orthorhombic Sr₇GeN₆ in Pbcn, no. 60, point defect Cr_Ge by HSE06 (remark: further charges may be stable) -> (2+/+) charge transition level above the VBM 1.41 eV, (2+/+) charge transition level below the CBM 0.75 eV
triclinic NaP₁₅ (sodium phosphide) in P1̄, no. 2, point defect O_P, Wyckoff 2i, at 0.11 0.91 0.35 in direct coordinates by HSE06 -> (+/-) charge transition level above the VBM 1.47 eV, (+/-) charge transition level below the CBM 0.57 eV